DFT results

Calculations on N (nitrogen) in Pa3̄ with DFT (LDA) yield a unit-cell volume of 133.8 Å³ and a number of atoms in the cell of 8.
With SG4, we obtain for In₅Sb₃As₂ in C2 a unit-cell volume of 636.3 Å³ and a number of formula units Z of 2.
With MS-B86bl, we obtain for Al₃Co₂Cu in P4/mmm a unit-cell volume (6 atoms) of 71.55 Å³.
Calculations on GaLaSb₂ in C222₁ with PET-OMat-S (machine-learned potential) yield a unit-cell volume of 451.0 Å³ and a number of atoms in the cell of 16.
Calculations on Nb₂Ti₂SrO₆ in P4/mmm with r2SCANh yield a unit-cell volume (11 atoms) of 133.2 Å³.
Calculations on RhAg₂CsF₆ in R3̄ with r2SCAN+rVV10+SOC yield a unit-cell volume (hexagonal axes) of 513.3 Å³ and a number of formula units Z of 3.
Calculations on FeV₃Ta₂ in R3̄m with DFT-HSE06 yield a unit-cell volume (hexagonal axes) of 255.5 Å³, a number of formula units Z of 3 and a volume per atom of 14.19 Å³.
Calculations on HfCN₂F₂ in P4/mmm with r2SCANh yield a unit-cell volume (Z = 1) of 111.0 Å³.
With DFT-r2SCAN, we obtain for Sn₃Pd₁₂Hf in P4/mmm a unit-cell volume of 255.4 Å³ and a number of formula units Z of 1.
With DFT-r2SCAN, we obtain for Pd3Al in P63/mmc a unit-cell volume (8 atoms) of 116.3 Å³.
With DFT-HSE06, we obtain for β-silicon nitride a unit-cell volume (14 atoms) of 145.2 Å³ and a volume per atom of 10.37 Å³.
Calculations on Ni₃MgS₄ in P4̄3m with DFT-PBEsol yield a unit-cell volume (8 atoms) of 131.1 Å³ and a volume per atom of 16.38 Å³.
With DFT-PBEsol, we obtain for alumotantite (aluminum tantalate) a unit-cell volume of 241.0 Å³ and a number of formula units Z of 4.
Calculations on Al₆Cu₇Ni in R3̄m with DFT-r2SCAN yield a unit-cell volume (hexagonal axes, Z = 3) of 523.3 Å³.
With HSEsol, we obtain for D022 tantalum trialuminide in I4/mmm a unit-cell volume of 123.1 Å³ and a number of atoms in the cell of 8.
Calculations on InZnHfSc in P4mm with DFT-PBEsol yield a unit-cell volume (4 atoms) of 77.28 Å³ and a volume per atom of 19.32 Å³.